{"compound": "orthorhombic YTeSe", "space_group": "No. 63", "method": "r2SCAN+rVV10", "net moment per formula unit [μB]": 0.00}
{"compound": "CdI2-type FeI2", "method": "GGA-PBEsol", "remark": "other calculations of this phase find no net moment", "total magnetic moment per formula unit [μB]": 4.00}
{"compound": "Hf2Fe5GaB2", "space_group": "Pbam", "method": "r²SCAN", "net magnetic moment [μB per formula unit]": 0.00}
{"compound": "tetragonal InFe6Ge", "space_group": "No. 123", "method": "GAM", "remark": "another spin order may be lower", "magnetic moment [μB per formula unit]": 15.92}
{"compound": "monoclinic MgMoO6Se", "space_group": "No. 4", "method": "r2SCAN+U", "net magnetic moment [μB per formula unit]": 0.00}
{"compound": "Ba2InO3Br", "space_group": "P4/nmm", "method": "r²SCAN", "net magnetic moment [μB per formula unit]": 0.00}
{"compound": "Zr2Nb7Cd9", "space_group": "P4/mmm", "method": "r²SCAN", "magnetic moment [μB per formula unit]": 0.00}
{"compound": "orthorhombic FeSrO2", "space_group": "No. 63", "method": "HISS", "remark": "other calculations of this phase find no net moment", "net moment per formula unit [μB]": 4.0}
{"compound": "monoclinic In3AgBa2", "space_group": "No. 8", "method": "r²SCAN", "total spin moment [μB per formula unit]": 0.37}
{"compound": "monoclinic HfAcF7", "space_group": "No. 11", "method": "r²SCAN", "total spin moment per formula unit [μB]": 0.00}
{"compound": "monoclinic GeIrSe", "space_group": "No. 14", "method": "r2SCAN+rVV10", "magnetic moment [μB/formula unit]": 0.00}
{"compound": "tetragonal TiNF", "space_group": "No. 109", "method": "r²SCAN", "net magnetic moment [μB/formula unit]": 0.00}
{"compound": "BaNi2F8", "space_group": "C2", "method": "r2SCAN+U", "total magnetic moment [μB per formula unit]": 2.00}
{"compound": "monoclinic RhSr4H7", "space_group": "No. 12", "method": "r²SCAN", "total magnetic moment [μB per formula unit]": 0.79}
{"compound": "trigonal CoBi2O6", "space_group": "No. 150", "method": "r2SCAN+U", "magnetic moment per formula unit [μB]": 0.00}
{"compound": "monoclinic Au3YP2", "space_group": "No. 15", "method": "r2SCAN+rVV10", "net magnetic moment [μB per formula unit]": 0.00}